Computed values

## monoclinic TiBa2O4
r2SCAN meta-GGA results
Frohlich mass (hole): 2.9 m_e
Fröhlich effective mass for electrons: 1.0 m_e